rhombohedral Au2NiSn3 (space group R-3c); SevenNet-0 (machine-learned potential); conventional cell volume (hexagonal axes) 780.0 Å³; number of formula units Z 6; volume per atom 21.67 Å³
monoclinic La2Si2O7 (space group P21/m); DFT-r2SCAN; unit-cell volume (Z = 2) 325.8 Å³
trigonal Zr3Si2C2 (space group P-3m1); DFT-PBEsol; cell volume V 108.4 Å³; number of formula units Z 1; volume per atom 15.48 Å³
Rb4ClBr3 (space group Pm-3m); DFT-r2SCAN; conventional cell volume 322.4 Å³; number of atoms in the cell 8; volume per atom 40.29 Å³
cubic KNaSe (space group F-43m); DFT-r2SCAN; unit cell volume 390.0 Å³; number of atoms in the cell 12
tetragonal Ti3Fe2Cu (space group P4/mmm); EAM (force field); unit cell volume (6 atoms) 85.60 Å³
tetragonal CaC4O4 (space group I41/amd); DFT-PBEsol; unit-cell volume 486.3 Å³; number of atoms in the cell 36; volume per atom 13.51 Å³
antiperovskite Sc3InN (space group Pm-3m); DFT-r2SCAN; cell volume V (Z = 1) 88.39 Å³
trigonal Hf2Si6C5Ge3 (space group P3m1); rev-vdW-DF2; unit cell volume 232.7 Å³; number of formula units Z 1
tetragonal SrCa2SnO (space group P4/mmm); MACE-MPA-0 (machine-learned potential); cell volume V 122.5 Å³; number of formula units Z 1
Ni2AgIn (space group Fm-3m); PET-OMat-S (machine-learned potential); unit cell volume 235.4 Å³; number of atoms in the cell 16
orthorhombic BaCrTe2 (space group Pmmn); r2SCAN+rVV10; volume of the unit cell (8 atoms) 264.6 Å³